{"formula": "Y2Pt4ZnSn3", "sg": "#115", "xc": "DFT-r2SCAN", "states at Fermi level with spin-orbit coupling [per eV per atom]": 0.48}
{"formula": "ordered Ba0.5Ca0.5Mn2As2", "sg": "#6", "case": "under biaxial strain of +2% in the (001) plane", "xc": "WC", "net moment [μB per atom]": 0.02}
{"formula": "SrAg2GaSi", "sg": "#107", "xc": "DFT-PBEsol", "remark": "without LO-TO splitting", "top optical phonon [cm⁻¹]": 300}
{"formula": "Bi2MnCrO6", "sg": "P1", "xc": "r²SCAN+U", "electron density of states mass [m_e]": 1.1, "effective density of conduction states at 300 K [per cm³]": 2.8e+19, "distance to the next conduction band of its spin [eV]": 1.67, "distance to the conduction bottom of the other spin [eV]": 1.51, "hole mass [m_e]": 2.5, "hole density of states mass [m_e]": 3.9}
{"formula": "Ti5Nb2Mo5", "sg": "#12", "xc": "DFT-r2SCAN", "elastic constant (C44) [GPa]": 75.0, "elastic constant (C55) [GPa]": 66.9, "elastic constant (C66) [GPa]": 28.9, "elastic constant (C15) [GPa]": -11.5, "elastic constant (C25) [GPa]": 16.4, "elastic constant (C35) [GPa]": -4.5}
{"formula": "Mn5Ga2O8", "sg": "#121", "xc": "r²SCAN+U", "net moment [μB per atom]": 0.00}
{"formula": "BaLuHO2", "sg": "#154", "xc": "DFT-HSE06", "calculated least direct gap [eV]": 5.40, "calculated band gap with spin-orbit coupling [eV]": 5.16}
{"formula": "Cs2MnF5", "sg": "#123", "xc": "r²SCAN+U", "field gradient Vzz (Cs) [×10²¹ V/m²]": 11.4, "field gradient's asymmetry (Cs)": 0.31, "quadrupole coupling size (Cs) [MHz]": 0.946, "highest NQR line (Cs) [MHz]": 0.201, "field gradient Vzz (Mn) [×10²¹ V/m²]": -5.49, "field gradient's asymmetry (Mn)": 0.00}
{"formula": "Ba2LaAu", "sg": "#99", "case": "substitutional Cd on the Au site (Cd_{Au}), substituted fraction x = 1/8", "xc": "MACE-MPA-0 (machine-learned potential)", "substitution energy [eV]": 0.96}
{"formula": "TiSn15H64", "sg": "#1", "xc": "DFT-r2SCAN", "electronic permittivity by r2SCAN": 2.81}
{"formula": "Mn2SiO6", "sg": "#12", "xc": "r²SCAN+U", "net moment [μB per atom]": 0.00}
{"formula": "K2Cu3FeF12", "sg": "#2", "xc": "r²SCAN+U", "site moments (Fe) [μB]": 3.98}
{"formula": "C2HgN2Te2", "sg": "#12", "xc": "DFT (LDA)", "volume [Å³ per atom]": 22.0}
{"formula": "CuAg3Hg2Si2S8", "sg": "#1", "case": "under 1 GPa", "xc": "M06-HF", "calculated band gap [eV]": 7.03}
{"formula": "La2CrIr3As4", "sg": "#115", "xc": "DFT-r2SCAN", "calculated band gap with spin-orbit coupling [eV]": 0.00}
{"formula": "C49-TiSi2(010)/Si(001) interface with Sn substituted for Si", "case": "sheet concentration of 1.69×10¹⁴ atoms/cm²", "xc": "DFT-r2SCAN", "remark": "the contact is strongly strained; an idealized interface; this method failed its lab check", "segregation energy (from the interior of Si) [eV]": -0.35, "segregation energy (from the interior of C49-TiSi2) [eV]": -1.55, "partition energy (inside C49-TiSi2 less inside Si) [eV]": 1.20}